First-principles data

monoclinic HfZr3Si4 in Pm, monoclinic by DFT-r2SCAN → reflectivity (450 nm) 44 %, reflectivity (550 nm) 48 %, reflectivity (633 nm) 52 %, reflectivity (650 nm) 53 %
orthorhombic TiCoRhIr in Pmmm, orthorhombic by DFT-r2SCAN → reflectivity (450 nm) 67 %, reflectivity (550 nm) 63 %, reflectivity (633 nm) 59 %, reflectivity (650 nm) 59 %